{"formula": "Pt3Sn(111) on GeO2(101) (rutile structure)", "xc": "r2SCAN+rVV10 with HSE06 band edges", "electron barrier [eV]": 0.98}
{"formula": "N3Sr2V", "sg": "C2/c, #15", "case": "v_N, Wyckoff site 8f, x = 0.22, y = 0.34, z = 0.37", "xc": "r2SCAN with HSE06 band edges", "remark": "further charges may be stable", "transition level above valence band (+3/+1) [eV]": 0.88, "transition level below conduction band (+3/+1) [eV]": 1.65}